Simulation summary

Task: estimate the Boltzmann equation in r2SCAN, with Te's mass set to 32.1 result for ZnCu2GeTeS3 (Cm, #8) (temperature: 300, mass of: Te, mass: 32.1).
Answer: mean lattice thermal conductivity at 300 K by the Boltzmann equation in r2SCAN, with one element's mass changed 6.62 W/(m K), lattice thermal conductivity in its best direction at 300 K by the Boltzmann equation in r2SCAN, with one element's mass changed 7.03 W/(m K), lattice thermal conductivity in its worst direction at 300 K by the Boltzmann equation in r2SCAN, with one element's mass changed 6.29 W/(m K), ratio of the best direction's lattice thermal conductivity to the worst's at 300 K by the Boltzmann equation in r2SCAN, with one element's mass changed 1.12, mean lattice thermal conductivity with one isotope of each element at 300 K by the Boltzmann equation in r2SCAN, with one element's mass changed 6.69 W/(m K) and mean width of the phonons, as a share of their frequency, at 300 K by the Boltzmann equation in r2SCAN, with one element's mass changed 2.74 %

Task: estimate the PET-MAD-S 1.6 (machine-learned potential) result for Pd2CaAs2P2 (Immm, #71).
Answer: highest zone-centre vibration of the computed cell 417.9 cm⁻¹

Task: estimate the r²SCAN result for Ni15CrGe4 (P4/mmm, #123).
Answer: mean Bader charge (Cr) 0.87 e, mean Bader charge (Ni) -0.11 e and mean Bader charge (Ge) 0.21 e

Q: What does r²SCAN give for In2SiF6 (P-3m1, #164)?
A: The density is 4.43 g/cm³.

Task: estimate the r²SCAN result for MgRuPtAl (F-43m).
Answer: reflectance (450 nm) 46 %, reflectance (550 nm) 55 %, reflectance (633 nm) 54 % and reflectance (650 nm) 53 %

Task: estimate the PBEsol result for Pb5C4Ge (I-4m2, #119) (-0.5% biaxial strain in the (001) plane).
Answer: lowest optical phonon at the zone centre (negative if imaginary) 26.63 cm⁻¹

Q: What does HSE06 give for chlorine at the oxygen position in Ti4BaO9 (Pmmn, #59) (site 4e at 0.25 0.6 0.94) (remark: further charges may be stable)?
A: The transition level above valence band (+1/0) is 3.80 eV and the transition level below conduction band (+1/0) is 0.66 eV.

Task: estimate the r2SCAN+rVV10 result for WTe2 (R3m, #160).
Answer: volume 25.9 Å³ per atom

Task: estimate the r²SCAN result for Yb2Se3O12 (P21/c, #14).
Answer: energy above hull 0.0 meV/atom, cohesive energy 4.27 eV/atom, density 4.51 g/cm³ and formation energy with spin-orbit coupling -1.592 eV/atom

Task: estimate the r2SCAN+rVV10 result for TmTbK2Te4 (P2/m, #10).
Answer: volume 34.5 Å³ per atom

Q: What does r²SCAN give for La3Cu3Ga (Cmcm)?
A: The resistivity times mean free path along worst axis is 25.1 ×10⁻¹⁶ Ω m².

Q: What does r2SCAN+rVV10 shifted to the HSE06 gap give for RbMnCrSe3 (P21/m)?
A: The calculated onset above band gap is 0.28 eV, the onset of direct absorption at 10 per μm is 2.53 eV, the direct absorption at 589 nm is 0.33 per μm and the efficiency of an ideal solar cell 0.5 μm thick by direct absorption is 16.9 %.

Q: What does r2SCAN+rVV10 give for Na2CeGeSe4 (P2/m)?
A: The energy above hull is 81 meV/atom, the cohesive energy is 3.96 eV/atom and the density is 4.77 g/cm³.

Task: estimate the r²SCAN result for ordered Mg0.4Cd0.6Se (I-4m2, #119) (+1% biaxial strain in the (001) plane, other dimensions held).
Answer: lowest optical phonon at the zone centre (negative if imaginary) 37.90 cm⁻¹, mean electronic relative permittivity 5.434 and long-wavelength refractive index (mean over directions) 2.331

Q: What does PBEsol give for GaPdCr6 (Pm-3, #200)?
A: The calculated band gap is 0.00 eV.

Q: What does r²SCAN give for PdNi15Ge4 (P4/mmm, #123)?
A: The formation energy is -0.17 eV per atom.

Q: What does HSE06 give for N substituting for S in Cu3AsS4 (I-42m) (1 in 16)?
A: The density of states within about 0.4 eV of the Fermi level is 0.252 states/eV per atom.

Q: What does r²SCAN give for Cs3CuF6 (C2/m)?
A: The mean Bader charge (Cs) is 0.92 e, the mean Bader charge (Cu) is 1.74 e and the mean Bader charge (F) is -0.75 e.

Task: estimate the HSE06 result for HfMg2O4 (I4/mmm, #139).
Answer: net magnetic moment 0.00 μB per atom

Task: estimate the r²SCAN result for Sn2Nb3Ti3 (Pmm2, #25).
Answer: net magnetic moment 0.43 μB per atom

Q: What does r2SCAN+rVV10 with HSE06 band edges give for R-3m B6O (01-12) with a Fd-3m LaPt2 (110) overlayer, fit 2 (remark: this method failed a lab check: a barrier's change between two metals on one substrate)?
A: The electron barrier is 1.41 eV and the hole barrier is 1.39 eV.

Q: What does r²SCAN give for Al3In4N6As (R3m, #160)?
A: The volume is 14.9 Å³ per atom.

Q: What does PBEsol give for SrZnGa (P63/mmc)?
A: The lowest optical phonon at the zone centre (negative if imaginary) is 63.35 cm⁻¹.

Task: estimate the DD-RSH-CAM result for nitrogen at the oxygen position in ScInB2O6 (R-3, #148).
Answer: transition level above valence band (0/-1) 4.24 eV and transition level below conduction band (0/-1) 3.40 eV